With DFT (r2SCAN), we obtain for InGaAl₂P₂Sb₂ (Cm, monoclinic) a unit-cell volume of 413.1 Å³ and a number of formula units Z of 2. With SevenNet-l3i5 (machine-learned potential), we obtain for V₃In (Cmmm, orthorhombic) a unit cell volume (Z = 2) of 124.4 Å³.